Calculated properties

Ge$_{6}$Os$_{7}$Sc$_{4}$ (space group Im$\bar{3}$m, #229); PBEsol; net magnetization 0.00 μB/atom
Cd$_{2}$SeTe$_{5}$Zn$_{4}$ (space group P3m1, #156); HSEsol; theoretical VBM–CBM gap 1.08 eV
SSr$_{4}$Te$_{3}$ (space group P2/c, #13); HSE06; high-frequency dielectric constant 5.06; refractive index n 2.25; n$_{max}$ − n$_{min}$ 0.003; normal-incidence reflectance below the band gap 0.148; electronic polarizability volume 37.9 Å³ per formula unit
Pd$_{3}$Se$_{4}$(111) surface (space group Fd$\bar{3}$m, #227); r2SCAN+rVV10; work function φ 5.03 eV
BaCuLuSe$_{3}$ (space group Cmcm, #63); r2SCAN+rVV10; n(Ba 5p) per atom summed over filled states 6.0; centroid of the occupied Ba 5p PDOS (E$_{VBM}$ = 0) -13.17 eV; n(Lu 5d) per atom summed over filled states 2.0; n(Lu 4f) per atom summed over filled states 14; centroid of the occupied Lu 4f PDOS (E$_{VBM}$ = 0) -4.92 eV; n(Cu 3d) per atom summed over filled states 9.8
Sr3SiCl2 (space group Immm), (010) surface, 13.2 Å film; HSE06; mean distance to the closest neighbouring atom 3.043 angstrom; film thickness measured between the outermost atomic centers 11.12 angstrom; shortest interatomic contact 2.986 angstrom
Be$_{5}$Ti (space group P6/mmm, #191); PBEsol; frequency of the lowest Γ-point optical mode (negative values denote imaginary frequencies) 286.9 cm^-1; e-ph resistivity at 300 K (I ∥ ab) 27.46 micro-ohm cm; phonon contribution to the c-axis resistivity at 300 K 31.23 micro-ohm cm; λ$_{ep}$ 0.340; electron mean free path at 300 K 7.875 nm
As$_{2}$BaP (space group C2/m, #12), positive charge carriers (holes); HSE06 + SOC; peak thermoelectric power factor per relaxation time at 300 K 5.5 ×10¹⁰ W/(m K² s); peak thermoelectric power factor per relaxation time at 600 K 14 ×10¹⁰ W/(m K² s); peak thermoelectric power factor per relaxation time at 900 K 23 ×10¹⁰ W/(m K² s)
Ac$_{2}$Cs$_{3}$NpS$_{6}$ (space group C2/m, #12); r2SCAN+rVV10; E$_{hull}$ 7 meV/atom; atomisation energy per atom 4.88 eV atom⁻¹; D$_{calc}$ 5.34 g/cc; DFT+SOC formation energy -2.078 eV atom⁻¹
NdZn$_{2}$ (space group Imma, #74); r2SCAN; mean Bader basin volume V$_{Bader}$ of Nd 21.9 Å^3; mean Bader basin volume V$_{Bader}$ of Zn 20.7 Å^3
AlNiPt$_{2}$(111) surface (space group P4/mmm, #123); r2SCAN (remark: on (111), with the saddle 0.27 eV below the gas); kinetic barrier to dissociative adsorption of H$_{2}$O gas with the r2SCAN meta-GGA 0.00 eV
Au$_{2}$Ga$_{2}$Sn (space group P6$_{3}$/mmc, #194); r2SCAN; interband contribution to ε$_{2}$ at 3 eV 10; interband contribution to ε$_{2}$ at 5 eV 4.4
BiIn$_{4}$P$_{3}$ (space group P$\bar{4}$3m, #215); PBEsol+D3; atomic volume 28.0 Å³/atom
Al$_{2}$BeGeN$_{4}$ (space group I$\bar{4}$2m, #121); the study of doping limits (r2SCAN, against HSE06's band edges); n-type dopability limit below the conduction-band minimum (CBM) 1.41 eV; E$_{F}$ − E$_{V}$ at the p-type doping limit 2.18 eV
MgPb$_{3}$S$_{4}$ (space group R$\bar{3}$m, #166); PBEsol (remark: doubtful: the gap is so narrow that the bands may be inverted); average electron effective mass 0.26 m_e
O$_{8}$P$_{2}$SrZr (space group P$\bar{1}$, #2), point defect N$_\text{O}$, Wyckoff position 2i (0.19, 0.42, 0.97); r2SCAN with HSE06 band edges; zero-phonon line (ZPL) for electron capture at q = 0 3.95 eV; reorganization energy for electron capture by the q = 0 defect 1.41 eV; mean phonon energy of the q → q − 1 electron-capture transition with q = 0 72 meV; lower limit of the Huang-Rhys parameter for electron capture at q = 0 19.6; emission maximum assuming radiative electron capture by a center of charge 0 2.54 eV
ScTaRu2 (space group Pmma); r2SCAN; ΔE$_{f}$ -0.66 eV atom⁻¹
Mg$_{2}$RhZr (space group P4mm, #99); r2SCAN; 400–700 nm absorption cross section per volume of a sphere in water in the small-particle limit 14 μm²/μm³; 700–1350 nm absorption cross section per volume of a sphere in water in the small-particle limit 5.3 μm²/μm³
Cd$_{4}$Se$_{5}$Zn (space group R3m, #160), point defect Al$_\text{Zn}$, growth conditions giving the lowest defect formation energy; r2SCAN+rVV10 with HSE06 band edges; ΔH$_{f}$ (E$_{F}$ = E$_{VBM}$ + E$_{g}$/2) -0.44 eV
Be$_{2}$SSe (space group I$\bar{4}$2d, #122); r2SCAN; hole eff. mass (ab plane) 0.68 m_e; c-axis hole mass m$_{h}$,c 0.67 m_e
MgNb$_{2}$S$_{4}$ (space group Pnnm, #58); r2SCAN shifted to the HSE06 gap; n(0) 3.39; high-frequency dielectric constant 11.5; real part of the complex refractive index at 589 nm 4.67; birefringence in the long-wavelength limit 0.817; birefringence at a wavelength of 589 nm 1.985; optical absorption edge at 1 μm⁻¹ (direct transitions only) 1.82 eV
Pd2GeSb (space group Pmc21); r2SCAN; lightness in the CIE L*a*b* color space 80; a* coordinate in CIELAB color space 1; color parameter b* 1; chroma in the CIE L*a*b* colour space 2
CuGa$_{4}$La$_{2}$Ni$_{3}$ (space group P$\bar{4}$m2, #115); r2SCAN; 5d-projected local density of states at the Fermi level per eV per lanthanum atom 0.91; 4f-projected local density of states at the Fermi level per eV per lanthanum atom 0.090; 3d-projected local density of states at the Fermi level per eV per nickel atom 0.60; 3d-projected local density of states at the Fermi level per eV per copper atom 0.15; 4s-projected local density of states at the Fermi level per eV per gallium atom 0.055; 4p-projected local density of states at the Fermi level per eV per gallium atom 0.66
CaLa$_{2}$O$_{6}$Zr(11$\bar{2}$0) surface (space group R$\bar{3}$, #148), slab thickness = 11.9 Å; r2SCAN+D3(BJ)-ATM+SOC (remark: doubtful: it includes the strain energy of another functional's geometry); surface formation energy 1.16 J/m^2
mullite-type Al$_{4}$Bi$_{2}$O$_{9}$, point defect Mg$_\text{Al}$, Wyckoff 4e, x = 0, y = 0, z = 0.26; r2SCAN with HSE06 band edges (remark: further charges may be stable); ε(0/-1) − E$_{v}$ 1.16 eV; E$_{c}$ − ε(0/-1) 2.94 eV
GaN$_{4}$PZn$_{2}$ (space group I$\bar{4}$, #82); r2SCAN; maximum thickness-shear-mode (TSM) coupling coefficient k² 2.0 %; largest effective e$_{31}$ of a substrate-clamped film 0.53 C/m²; max. energy harvesting FoM 3.2 GPa
Mg2TaPt3Sb3 (space group Cc); r2SCAN; V$_{zz}$ at the Ta nucleus -1.70 ×10²¹ V/m²; (V$_{xx}$ − V$_{yy}$)/V$_{zz}$ at the Ta site 0.76; Ta NQCC (absolute value) 130 MHz; highest-frequency Ta NQR line 26.2 MHz
amorphous Si30Zr27Hf24Al19 oxynitride with 31% N; r2SCAN with HSE06's shift (remark: a learned potential made the glass); theoretical optical band gap E$_{g}$ from the Tauc plot 3.845 eV; RI at 633 nm 2.101
Heusler AlCu$_{2}$Ti, (001) biaxial strain, ε$_{∥}$ = +1.6%, ε$_{⊥}$ = 0; r2SCAN; frequency of the lowest Γ-point optical mode (negative values denote imaginary frequencies) 133.5 cm^-1
CuZn2InSe4 (space group I-42m), self-trapped hole; r2SCAN (remark: no self-trapped carrier was found); energy gain of the trapped state over the delocalized state 0.00 eV
MgRb$_{2}$Te$_{6}$U$_{2}$ (space group C2/m, #12); r2SCAN+rVV10; net magnetization 0.00 μB/atom
Au$_{5}$Nb (space group Cmmm, #65), (001) biaxial strain, ε = +1%; r2SCAN; theoretical VBM–CBM gap 0.00 eV